DFT results

Within r2SCAN+rVV10, C34H30N2NiO12 (space group P-1) is found to have an energy above the convex hull of 165 meV/atom, an atomisation energy per atom of 5.18 eV/atom and a mass per unit volume of 1.58 g/cc.

In experiments on unstrained Cu2MnSnS4 (stannite, I-42m), the band gap is 1.59 eV (direct). Within DFT (LDA), stannite Cu2MnSnS4 (space group I-42m) (-1% uniaxial strain along [001]) is found to have a computed E_g of 0.00 eV.